First-principles data

According to SevenNet-0 (machine-learned potential), FeNi5Pt (Imm2) has a unit cell volume (Z = 2) of 164.1 Å³ and a volume per atom of 11.72 Å³. According to MACE-MPA-0 (machine-learned potential), B11 TiAg (P4/nmm) has a cell volume of 70.38 Å³ and a number of atoms in the cell of 4.